| Formula | Method | Remark | Result |
|---|---|---|---|
| orthorhombic Ca3SiO (110) covered by trigonal BaZnO2 (10-10) | r2SCAN+rVV10 with HSE06 band edges | - | VBM of the film relative to the substrate -3.67 eV; CBM of the film relative to the substrate -0.24 eV |
| rhombohedral B (10-11) covered by cubic AlSb (111)B | r2SCAN+rVV10 with HSE06 band edges | - | VBM of the film relative to the substrate 0.0200 eV; CBM of the film relative to the substrate -0.479 eV |
| cubic RuTe2 (100) covered by cubic PbTe (100) | r2SCAN+rVV10 with HSE06 band edges | - | VBM of the film relative to the substrate 0.0648 eV; CBM of the film relative to the substrate -0.251 eV |
| cubic HfO2 (111) covered by monoclinic Ba2TiO4 (010) | r2SCAN+rVV10 with HSE06 band edges | - | VBM of the film relative to the substrate 0.73 eV; CBM of the film relative to the substrate 1.06 eV |
| tetragonal Ba2ZnN2 (110) covered by tetragonal MgF2 (110) | r2SCAN+rVV10 with HSE06 band edges | - | VBM of the film relative to the substrate -8.19 eV; CBM of the film relative to the substrate 0.258 eV |
| cubic InP (110) covered by cubic SrZrO3 (110) | r2SCAN+rVV10 with HSE06 band edges | - | VBM of the film relative to the substrate -2.85 eV; CBM of the film relative to the substrate 0.613 eV |
| rhombohedral LaCuO2 (01-12) covered by tetragonal AlInAs2 (001) [zincblende (100)] | r2SCAN+rVV10 with HSE06 band edges | - | VBM of the film relative to the substrate 1.71 eV; CBM of the film relative to the substrate -0.71 eV |
| orthorhombic MoO3 (100) covered by rhombohedral SnSb2Te4 (0001) | r2SCAN+rVV10 with HSE06 band edges | - | VBM of the film relative to the substrate 3.13 eV; CBM of the film relative to the substrate 0.143 eV |
| orthorhombic BiVO4 (001) covered by orthorhombic SrCaGe (101) | r2SCAN+rVV10 with HSE06 band edges | - | VBM of the film relative to the substrate 2.98 eV |
| cubic Si (100) covered by cubic Ca4Al6O13 (100) | r2SCAN+rVV10 with HSE06 band edges | - | VBM of the film relative to the substrate -3.86 eV; CBM of the film relative to the substrate 0.617 eV |
| P-3m1 La2O3(0001) on P-3m1 SrZn2P2(0001) | r2SCAN+rVV10 with HSE06 band edges | - | VBM of the film relative to the substrate -2.84 eV; CBM of the film relative to the substrate 0.985 eV |
| cubic AlSb (111)A covered by cubic InP (111)B, fit 4 | HSE06 hybrid DFT | not checked against measurements | VBM of the film relative to the substrate -0.70 eV; CBM of the film relative to the substrate -0.87 eV |